Rb₂Si₂O₅ (P-43m); DFT-r2SCAN; cell volume (18 atoms) 328.3 Å³
LuMoGe (P4/nmm); DFT-r2SCAN; conventional cell volume 112.9 Å³; number of atoms in the cell 6
Ce2CN2O2 (P-3m1); DFT-HSE06; volume of the unit cell 112.1 Å³; number of atoms in the cell 7
RbSb (P2₁2₁2₁); DFT-r2SCAN; unit cell volume (16 atoms) 694.7 Å³
LaRh₂Al₅ (Immm); DFT-r2SCAN; unit cell volume 292.3 Å³; number of atoms in the cell 16; volume per atom 18.27 Å³
AgAuRu₂Se₅ (Pca2₁); r2SCAN+rVV10; conventional cell volume 1333 Å³; number of formula units Z 8
In₂Ga₃N₄Sb (R3m); DFT-HSE06; unit-cell volume (hexagonal axes, 30 atoms) 489.6 Å³
BaCaMg₄P₄ (P2/m); DFT-PBEsol; cell volume (10 atoms) 229.3 Å³